triclinic Pb5GeO8 (P-1, triclinic) was studied in rev-vdW-DF2 (remark: doubtful), where its electron band mass equals 1.48 mₑ. Within DFT-r2SCAN, monoclinic Cr3RbS5 (C2/m, monoclinic) (calculated at 600 K) is found to have a κL along a of 1.4 W m-1 K-1, a κ_lat (b axis) of 5.1 W m-1 K-1 and a lattice thermal conductivity along the c axis of 2.3 W m-1 K-1. tetragonal ZrDySb (I4/mmm, tetragonal) was studied in r2SCAN+rVV10, where its volume per atom equals 25 A^3/atom. SrIr2In5 (Immm) was studied in DFT-r2SCAN, where its unscreened Drude ħω_p equals 4.19 eV, its minimum Drude plasma frequency over polarization directions equals 3.87 eV, its energy of the lowest plasmon mode equals 12.14 eV, its −Re(ε)/Im(ε) at a wavelength of 633 nm equals 0.18, its percentage of solar radiation absorbed by an opaque slab equals 41 % and its luminous transmittance T_lum for a 10 nm thin film equals 27 %. orthorhombic Cr2Nb2WN5 (Imm2, orthorhombic) was studied in PBEsol+DMFT, where its maximum long-time d-shell magnetic moment in the paramagnetic phase equals 2.323 μ_B and its largest equal-time local magnetic moment of any d shell equals 2.729 μ_B. Within DFT-r2SCAN, CoNi3Si2 (Ibam) is found to have a number of electrons in occupied 3d states per Co atom of 8.1, a centroid of the occupied Co 3d PDOS (EF = 0) of -1.75 eV, a number of electrons in occupied 3d states per Ni atom of 8.9, a centroid of the occupied Ni 3d PDOS (EF = 0) of -2.15 eV, a number of electrons in occupied 3p states per Si atom of 3.0 and a centroid of the occupied Si 3p PDOS (EF = 0) of -4.37 eV. Within r2SCAN with HSE06 band edges, interstitial W in Zn3WN4 (Pmn21) is found to have a zero-phonon line for hole capture in charge state +1 of 2.14 eV, a lattice relaxation energy for hole capture by the +1 charge state of 0.39 eV, a mean phonon energy of the q → q + 1 hole-capture transition with q = +1 of 61 meV, a lower limit on the Huang–Rhys factor for hole capture by a center of charge +1 of 6.4, a crossing-point barrier for nonradiative multiphonon hole capture by the center in charge state +1 of 1.99 eV and a luminescence peak if a centre of charge +1 captures a hole radiatively of 1.76 eV. Within DFT-r2SCAN, Ba4GaSn3 (Pmm2) is found to have an electronic DOS at the Fermi energy of 0.39 per eV per atom.